compound & symmetry & method & result \\
\hline
Pt2V2S7Te & P3m1 & PBE+D3(BJ) & volume of the unit cell (12 atoms) 210.7 Å³ \\
monoclinic CaGe4O9 & C2 & DFT-PBEsol & volume of the unit cell 338.7 Å³; number of atoms in the cell 28 \\
monoclinic Al4AsSbBi2 & P2/m & N12 & volume of the unit cell 177.6 Å³; number of atoms in the cell 8 \\
AgZnAl2 & P4mm & DFT-r2SCAN & volume of the unit cell (4 atoms) 63.48 Å³ \\
hexagonal KMo3Te3 & P63/m & DFT-PBE & volume of the unit cell 387.2 Å³; number of formula units Z 2; volume per atom 27.66 Å³ \\
monoclinic Ga2NP & Cm & DFT-PBEsol & volume of the unit cell 245.9 Å³; number of formula units Z 4 \\
orthorhombic NbPSe & Immm & DFT-PBEsol & volume of the unit cell (Z = 4) 204.3 Å³ \\
monoclinic AgPtTe4 & C2/m & r2SCAN+rVV10 & volume of the unit cell (Z = 2) 307.7 Å³ \\
orthorhombic BaHfSeS2 & Pnma & DFT-r2SCAN & volume of the unit cell 512.8 Å³; number of formula units Z 4 \\
tetragonal TlAgZnTe2 & I-4m2 & r2SCAN+rVV10 & volume of the unit cell (10 atoms) 277.3 Å³; volume per atom 27.73 Å³ \\
monoclinic BeMgSe2 & C2 & DFT-PBEsol & volume of the unit cell 169.4 Å³; number of formula units Z 2; volume per atom 21.18 Å³ \\
In6Si2O7 & P-3 & DFT-r2SCAN & volume of the unit cell 581.4 Å³; number of atoms in the cell 30; volume per atom 19.38 Å³ \\
orthorhombic RhSn3 & Cmce & r2SCAN+rVV10 & volume of the unit cell 689.9 Å³; number of atoms in the cell 32 \\
trigonal Ga2NAs & P3m1 & DFT (LDA) & volume of the unit cell (4 atoms) 65.79 Å³ \\
YNbO4 & P2/c & HSEsol+SOC & volume of the unit cell 142.2 Å³; number of atoms in the cell 12 \\
tetragonal Sc2ZrZn & P4/mmm & PET-MAD-S 1.6 (machine-learned potential) & volume of the unit cell 85.67 Å³; number of atoms in the cell 4; volume per atom 21.42 Å³ \\
rhombohedral Ti2CF2 & R-3m & r2SCAN+rVV10 & volume of the unit cell (hexagonal axes, 15 atoms) 168.0 Å³ \\
orthorhombic NaYSnTe3 & Imm2 & r2SCAN+rVV10 & volume of the unit cell (Z = 2) 378.2 Å³ \\
cubic Ca3Sn & Pm-3m & DFT-HSE06 & volume of the unit cell 126.8 Å³; number of formula units Z 1 \\
rhombohedral B4P2AsSb & R3m & DFT-r2SCAN & volume of the unit cell (hexagonal axes) 329.6 Å³; number of atoms in the cell 24 \\
In3AlN4 & Pc & DFT (LDA) & volume of the unit cell 221.3 Å³; number of formula units Z 2 \\
cubic V6RhSi & Pm-3 & DFT-r2SCAN & volume of the unit cell 105.0 Å³; number of atoms in the cell 8 \\
InGaP2 & P3m1 & DFT-PBE & volume of the unit cell (4 atoms) 94.35 Å³; volume per atom 23.59 Å³ \\
CO2 & C2/c & DFT-PBE & volume of the unit cell (Z = 16) 343.8 Å³; volume per atom 7.163 Å³ \\